First-principles data

1. Ba3GeO (space group I4/mcm): r2SCAN+rVV10 average volume of barium atoms by Bader partitioning 28.8 Å3, average volume of germanium atoms by Bader partitioning 49.9 Å3, average volume of oxygen atoms by Bader partitioning 15.9 Å3
2. Li<sub>2</sub>CrCl<sub>4</sub> (space group #15): r2SCAN with spin–orbit coupling orbital moment of Cr with magnetisation in the [0.48 0 1] direction -0.029 μ_B
3. In4GaAs5 (space group R3m): PET-MAD-S 1.6 (machine-learned potential) mean atomic volume 27.3 A^3/atom
4. Ti<sub>6</sub>Ge<sub>5</sub> (space group #72), absolute temperature 600 K: r2SCAN (remark: metallic, and in good metals electrons carry most of the heat; by r2SCAN, their part is 4.2 W/(m K) at 300 K; the lattice part leaves out scattering by electrons, so may be too high) a-axis lattice thermal conductivity of a single 100 nm grain 2.7 W/m-K, single-grain lattice thermal conductivity κ<sub>l</sub> (b axis, 100 nm grain) 2.1 W/m-K, c-axis lattice thermal conductivity of a single 100 nm grain 2.7 W/m-K
5. β-NiB<sub>4</sub>O<sub>7</sub>, (010) slab, outermost layer O, subsurface 2 B (out of B<sub>2</sub>O<sub>4</sub>), Ni, 4 O (out of B<sub>2</sub>O<sub>4</sub>) and 2 O, from the bulk band edges: r2SCAN+U surface ionization energy 6.73 eV
6. CdFe2SiP (space group I4mm): PBEsol (remark: doubtful: the average over energy may be far from the value at the Fermi level itself, and can even change the other way) density of states N(E) averaged over approximately E<sub>F</sub> ± 0.2 eV 0.791 states/eV per atom
7. LiMgPdF<sub>6</sub> (space group #102): r2SCAN shifted to the HSE06 gap refractive index for 589 nm light polarised normal to the c axis 1.64, refractive index along the c axis at 589 nm 1.69
8. CuAgZnTiS4 (space group I-4): PBEsol (remark: without LO-TO splitting) ω<sub>max</sub>(Γ) 405 1/cm
9. CaPtGeSi<sub>2</sub> (space group #107), keeping the CaNiGeSi<sub>2</sub> lattice: mBEEF density of states N(E) averaged over approximately E<sub>F</sub> ± 0.2 eV 0.241 states/eV per atom
10. akimotoite (MgSiO<sub>3</sub>): MS2 computed minimum direct energy gap 6.83 eV [experiment: MgSiO3 (enstatite, Pbca): band gap = 8.8 eV (300 K, normal-incidence specular reflectance)]
11. Ti<sub>4</sub>N<sub>3</sub> (space group #139): r2SCAN bare conduction-electron plasma energy E<sub>p</sub> 3.90 eV, smallest principal Drude plasma energy ħω_p 3.48 eV, position of the lowest plasmon resonance 12.57 eV, plasmonic quality factor −ε<sub>1</sub>/ε<sub>2</sub> at 633 nm 0.30, solar absorptivity of the opaque material 39 %, visible transmittance T<sub>vis</sub> at a film thickness of 10 nm 26 %
12. MgZnTe2 (space group Pmn21): r2SCAN and r2SCAN+rVV10 (remark: signs depend on the cell's orientation) ionic contribution to the Pockels coefficient r<sub>33</sub> -0.15 pm/V, ionic contribution to the Pockels coefficient r<sub>13</sub> -0.18 pm/V, ionic contribution to the Pockels coefficient r<sub>51</sub> -0.12 pm/V, ionic contribution to the Pockels coefficient r<sub>23</sub> -0.10 pm/V, ionic contribution to the Pockels coefficient r<sub>42</sub> -0.07 pm/V
13. Rb3InV2O8 (space group P-3m1): r2SCAN shifted to the HSE06 gap static index of refraction (electronic only) 1.84, optical permittivity ε<sub>opt</sub> 3.38, index of refraction n for 589 nm light 1.88, birefringence Δn at long wavelengths 0.049, 589 nm birefringence 0.052, reciprocal dispersive power 31
14. KPd<sub>2</sub>O<sub>3</sub> (space group #166), absolute temperature 600 K: r2SCAN phonon frequency below which 50% of the heat is carried 71 1/cm, phonon frequency below which 90% of the heat is carried 265 1/cm
15. Ag<sub>2</sub>Ga<sub>2</sub>SeS<sub>3</sub> (space group #5), Hg<sub>Ga</sub>: the study of a defect (r2SCAN, along one configuration coordinate) defect luminescence FWHM at 300 K 0.18 eV
16. MgCo2Mn4O12 (space group C2): r2SCAN+U+rVV10 principal component of the electric field gradient at the magnesium site -1.10 ×10²¹ V/m², asymmetry parameter of the electric field gradient at Mg 0.36, unsigned quadrupole coupling constant (QCC) of Mg 5.29 MHz, frequency of the uppermost Mg NQR line 1.55 MHz, principal component of the electric field gradient at the cobalt site 3.61 ×10²¹ V/m², asymmetry parameter of the electric field gradient at Co 0.76
17. α-Bi<sub>2</sub>Ti<sub>4</sub>O<sub>11</sub>, (100) slab, outermost layer half a layer of BiO, subsurface half a layer of O, half a layer of O, half a layer of BiO and Ti: r2SCAN γ<sub>surf</sub> 0.72 J m⁻²
18. Nb2O2IBr3 (space group P1): r2SCAN+D3(BJ) lowest zone-center optical phonon frequency (negative if imaginary) 63.30 1/cm
19. Nb<sub>2</sub>Ga<sub>3</sub>Si (space group #70): r2SCAN density 7.396 g/cc, average nearest-neighbor distance ⟨d<sub>NN</sub>⟩ 2.641 Å, a-axis lattice constant 5.299 Å, cell parameter along the b axis 8.583 Å, length of lattice vector c 16.71 Å, Nb-site bond length averaged over the 10 nearest neighbours 2.805 Å
20. WAs (space group #109), (110) slab, film 7.1 angstroms in thickness: LDA (remark: doubtful: it includes the strain energy of another functional's geometry) γ<sub>surf</sub> 1.73 J m⁻²
21. 2H-MoSe<sub>2</sub>, F<sub>Se</sub>: HSE06 zero-phonon line energy E<sub>ZPL</sub> for capture of an electron by the defect with charge +1 0.81 eV, relaxation energy for electron capture in charge state +1 0.34 eV, average phonon energy ⟨ħω⟩ for electron trapping at a defect of charge +1 16 meV, Huang–Rhys factor S (lower bound, electron capture, q = +1) 21.6, classical ΔE<sub>b</sub> for nonradiative electron capture at charge +1 0.16 eV, photoluminescence peak energy for radiative recombination of a conduction-band electron with the defect in charge state +1 0.47 eV
22. amorphous Si<sub>0.51</sub>Sr<sub>0.3</sub>Al<sub>0.19</sub>O<sub>1.187</sub>N<sub>0.278</sub>: r2SCAN+rVV10 (remark: a learned potential made the glass) minimum thermal conductivity κ<sub>min</sub> at 300 K from the Cahill model 1.0 W/m-K, Cahill–Pohl κ<sub>min</sub> in the high-temperature limit 1.2 W/m-K, longitudinal sound velocity v<sub>l</sub> 5.72 km/s, transverse sound speed c<sub>T</sub> 3.15 km/s
23. BaAgZn (space group #194): r2SCAN bulk modulus B<sub>0</sub> 34 GPa
24. zinc-blende SiGe (space group #216), Sn<sub>Ge</sub>-H<sub>i</sub> pair, alloy in an ordered configuration: r2SCAN metastable charge-state transition level (-/0) referenced to the VBM 0.20 eV
25. ScTe<sub>2</sub> (space group #62): r2SCAN+rVV10 E<sub>f</sub> -1.10 eV atom⁻¹
26. K<sub>2</sub>CrP<sub>2</sub>S<sub>7</sub> (space group #12): HSE06 computed bandgap 2.49 eV
27. GeSi<sub>7</sub> (space group #215), negative charge carriers (e⁻): r2SCAN with spin–orbit coupling (remark: The undoped crystal's own electrons and holes change the coefficient by 10 μV/K or more up to 10¹⁸ per cm³ at 600 K and up to 10¹⁹ at 900 K, and the second set's often at heavier doping and lower temperature too. Those values, of which some even have their sign reversed, hang on the gap, and on giving electrons and holes the same relaxation time. r2SCAN usually makes a gap too narrow. HSE06 gives these bands a gap of 0.94 eV) Seebeck coefficient α for a doping density of 1e+18/cm³ at 300 K -362 μV K⁻¹, Seebeck coefficient α for a doping density of 1e+19/cm³ at 300 K -186 μV K⁻¹, Seebeck coefficient α for a doping density of 1e+20/cm³ at 300 K -101 μV K⁻¹, Seebeck coefficient α for a doping density of 1e+21/cm³ at 300 K -44 μV K⁻¹
28. BaYbS2 (space group R-3m): r2SCAN+rVV10 mean atomic volume 26.3 A^3/atom
29. BaCu<sub>2</sub>GeS<sub>4</sub> (space group #152): r2SCAN ratio of bulk modulus to shear modulus 1.87, longitudinal acoustic velocity 4.92 km/s, sound velocity v<sub>T</sub> (shear mode) 2.74 km/s, average elastic wave velocity v<sub>m</sub> 3.06 km/s, Θ<sub>D</sub> 327 K, minimum lattice contribution to the thermal conductivity 0.75 W/m-K
30. Sr<sub>3</sub>Al<sub>2</sub>Si<sub>4</sub> (space group #12): r2SCAN average volume of strontium atoms by Bader partitioning 20.0 Å3, average volume of aluminum atoms by Bader partitioning 14.4 Å3, average volume of silicon atoms by Bader partitioning 32.0 Å3
31. Sr<sub>3</sub>ScRhO<sub>6</sub> (space group #167): r2SCAN thermal pressure coefficient along the a axis at 300 K 4.1 MPa/K, thermal pressure coefficient along the b axis at 300 K 4.1 MPa/K, thermal pressure slope ∂P<sub>th</sub>/∂T along c at 300 K 3.5 MPa/K
32. CaYMnFeC4 (space group Pmm2): r2SCAN density 4.70 g/cc, E<sub>coh</sub> per atom 5.77 eV atom⁻¹, density of states at the Fermi level 0.232 per eV per atom